Calculated properties

1. LaAg5 in P6/mmm: r2SCAN+D3(BJ) formation energy per atom -0.1 eV atom⁻¹
2. Nb3Se2Te4 in P3m1, P = 1 GPa: rVV10 cell volume per atom 26 A^3/atom
3. TlCrOsO6 in P312, (11-20) face, 10.2 Å thick film: r²SCAN surface electron affinity 6.0 eV
4. LaCrS3 in Pnma: r²SCAN largest local spin moment inside an integration sphere 2.73 Bohr magnetons